SnWO₅ (C2), +3% uniaxial deformation along [010], cell otherwise fixed / DFT-r2SCAN / hole effective mass mh* harmonically averaged over directions 3.268 m_0 / uniaxial stress σ (positive in tension) 5.983 GPa
RbAuO (I4/mmm) / DFT-r2SCAN / mean phonon frequency ⟨ω⟩ for Rb atoms 84 cm^-1 / mean phonon frequency ⟨ω⟩ for Au atoms 94 cm^-1 / mean phonon frequency ⟨ω⟩ for O atoms 409 cm^-1
Al₁₁O₁₅N (P1) / DFT-r2SCAN (remark: signs depend on the cell's orientation) / piezoelectric constant e11 0.02 C/m2 / piezoelectric constant e12 0.01 C/m2 / piezoelectric constant e13 0.02 C/m2 / piezoelectric constant e14 0.02 C/m2 / piezoelectric constant e15 -0.03 C/m2 / piezoelectric constant e16 0.17 C/m2
ordered RhCd₀.₅Hg₁.₅ (Cmmm), -1.5% [010] uniaxial strain / PET-OMat-S (machine-learned potential) / lowest q = 0 optical phonon frequency ν_opt (minus sign if imaginary) 57.71 cm^-1
La₂MgAu₄Ge₃ (P4̄m2) / DFT-r2SCAN / orbital-resolved DOS at EF for La 5d (eV⁻¹ per La atom) 0.62 / orbital-resolved DOS at EF for La 4f (eV⁻¹ per La atom) 0.089 / orbital-resolved DOS at EF for Au 5d (eV⁻¹ per Au atom) 0.079 / orbital-resolved DOS at EF for Ge 4s (eV⁻¹ per Ge atom) 0.024 / orbital-resolved DOS at EF for Ge 4p (eV⁻¹ per Ge atom) 0.28
(ClO₂)RuF₆ (P2/c) / r2SCAN+rVV10 / stiffness matrix element C44 10.0 GPa / stiffness matrix element C55 8.5 GPa / stiffness matrix element C66 7.2 GPa / stiffness matrix element C15 3.6 GPa / stiffness matrix element C25 2.1 GPa / stiffness matrix element C35 -1.3 GPa
MoCoP2 (P63/mmc) / DFT-r2SCAN / V/N 13 Å³ per atom
PdB₂O₄ (I4̄2d) / r2SCAN with spin–orbit coupling (remark: The undoped crystal's own electrons and holes change the coefficient by 10 μV/K or more up to 10¹⁹ per cm³ at 900 K, and the second set's often at heavier doping and lower temperature too. Those values hang on the gap, and on giving electrons and holes the same relaxation time. r2SCAN usually makes a gap too narrow. HSE06 gives these bands a gap of 2.92 eV; The holes are so heavy that they may hop rather than move in bands, which the calculation assumes) / intrinsic carrier concentration at 600 K 3.7e+15 cm^-3 / intrinsic carrier concentration at 900 K 3.6e+17 cm^-3
InCrF₄ (C2/c) / r2SCAN+U / In root mean square displacement (1D RMSD) at 298 K 0.164 Å / Cr root mean square displacement (1D RMSD) at 298 K 0.082 Å / F root mean square displacement (1D RMSD) at 298 K 0.119 Å
RbCr(SO₄)₂ (P3̄) / r2SCAN+U shifted to the HSE06 gap / direct absorption onset at α = 1 μm⁻¹ 5.06 eV / calculated absorption onset energy minus bandgap 0.05 eV / direct absorption onset at α = 10 μm⁻¹ 5.31 eV / α_direct at λ = 589 nm 0.00 per μm / theoretical maximum power conversion efficiency of a 0.5 μm thick solar cell from direct absorption 0.0 %
Mo₂H (I4₁/amd) / DFT-PBEsol / electronic DOS in a window of about ±0.4 eV centered on the Fermi energy 0.741 states/eV per atom / isotropic shear modulus μ (Hill approximation) 77.01 GPa / Young's modulus (Voigt–Reuss–Hill average) 210.3 GPa / single-crystal elastic constant C11 386.1 GPa / single-crystal elastic constant C12 219.0 GPa / single-crystal elastic constant C13 179.1 GPa
K(HF)(H₂PO₄) (P2₁/c) / DFT-r2SCAN / O 2p orbital occupancy per atom 5.0 / barycentre of the filled part of the O 2p band referenced to the valence band edge Ev -2.53 eV / F 2p orbital occupancy per atom 5.7 / barycentre of the filled part of the F 2p band referenced to the valence band edge Ev -2.55 eV
La₂AgS₄ (P2₁/c), 300 K / DFT-r2SCAN / force from third-order IFCs as % of that from second-order IFCs at classical thermal displacements 20 / four-phonon percentage of the total scattering rate of heat-carrying phonons 21 / 100 × κC/(κP + κC) 41
CsKAgP (P21/m) / r2SCAN+rVV10 / VB1–VB2 splitting 0.24 eV
film of Cu₃Au (100) on Nb₂Se₉ (001) / r2SCAN+rVV10 (remark: this method failed a lab check: work of separation) / work of separation (WoS) 2.04 J/m²
CaBiBS₄ (C2/m) / r2SCAN+rVV10 / energy above the hull (EAH) 57 meV per atom / energy of cohesion 4.34 eV/atom / density ρ 3.99 g cm⁻³ / DFT+SOC formation energy -0.958 eV/atom
CsY(SO₄)₂ (P3̄) / DFT-r2SCAN / main component Vzz of the EFG tensor at S -3.03 ×10²¹ V/m² / asymmetry parameter η of the S EFG tensor 0.00 / size of the S NMR quadrupolar coupling CQ 5.09 MHz / S NQR frequency ν_NQR (highest line) 2.54 MHz
Ca₂GaBiP (P2₁/m) / r2SCAN+rVV10 / nearest-neighbour Ga–P distance 2.29 Å / nearest-neighbour Ga–Bi distance 2.75 Å / nearest-neighbour Ca–P distance 2.79 Å
film of Fe₄N (100) on CaTiO₃ (010) / r2SCAN+rVV10 / shortest film–substrate distance 1.86 Å / interfacial dipole -0.162 eV
Sc4Mg5Ag2 (P2/m) / DFT-r2SCAN / density of states at the Fermi level 0.81 per eV per atom
CsCaInO₃ (Cmcm) / DFT-r2SCAN / mean net atomic charge of Cs from Bader analysis 0.79 e / mean net atomic charge of Ca from Bader analysis 1.56 e / mean net atomic charge of In from Bader analysis 1.82 e / mean net atomic charge of O from Bader analysis -1.39 e
InGeTe₂ (R3̄m), +3% equibiaxial strain in (0001), other strain components zero / DFT-PBEsol / electronic DOS in a window of about ±0.2 eV centered on the Fermi energy 0.459 states/eV per atom / mean Fermi velocity ⟨vF⟩ 7.088 10⁵ m/s / direction-averaged ωp 5.176 eV / in-plane Drude plasma frequency 5.038 eV / free-carrier plasma energy in the c direction 5.443 eV / direction-averaged resistivity scaling figure of merit (ρ0λ) 14.95 10⁻¹⁶ Ω m²
Sn₂HgBi₂ (P1̄), (100) surface plane, slab thickness = 8.8 Å / DFT-PBEsol / E_vac − EF 4.3 eV
K2AgBi (Cmcm), (100) surface, ending in K over AgBi, from the bulk band edges / DFT-HSE06 / surface ionization energy 2.4 eV
ZrHfSnSe6 (P3m1), on the lattice of ZrTiSnSe6 / HSE12 / calculated Eg 1.0 eV
film of TiRe on SiGe (110) / r2SCAN with HSE06 band edges (remark: this method failed its lab check) / φBn 0.58 eV / φBp 0.45 eV
Sr₂AuZn₃Sn₄ (P4̄m2) / DFT-r2SCAN / ε1 at 633 nm 5.2 / Im(ε) at 633 nm 22
Gd₇LuO₁₂ (I2₁2₁2₁) / DFT-r2SCAN / μ_0M_s 0.26 T
Heusler ScAg₂In, Zn(Ag), sublattice concentration 1/16 / DFT-PBEsol / electronic DOS in a window of about ±0.4 eV centered on the Fermi energy 0.367 states/eV per atom
Al (100)/MgGeAs₂ (110) contact / r2SCAN+rVV10 with HSE06 band edges (remark: this method failed a lab check: a barrier's change between two metals on one substrate) / φBn 0.65 eV / φBp 0.87 eV
KBaSrO₆I (R3) / DFT-r2SCAN (remark: without LO-TO splitting) / highest-frequency Γ mode without LO–TO splitting 688 cm^-1
amorphous Si₂N₂O, Cd(Si) / DFT-HSE06 (remark: this method failed its lab check in oxides; a learned potential made the glass; the carrier often lies away from the defect) / site-to-site standard deviation of the ε(0/-2) transition level relative to the valence band maximum 0.46 eV